DFT results

crystal & space group & method & energy above the convex hull [meV atom⁻¹] & energy of cohesion [eV per atom] & DOS(E_F) [per eV per atom] & band value of the electronic specific heat coefficient [mJ/(mol K²)] & crystal density [g cm⁻³] \\
\hline
Ru2VTi & Fm-3m & r²SCAN & 38 & 6.03 & 0.72 & 6.76 & 9.00 \\
MoV5 & C2/m & r²SCAN & 3 & 4.89 & 1.11 & 15.72 & 7.04 \\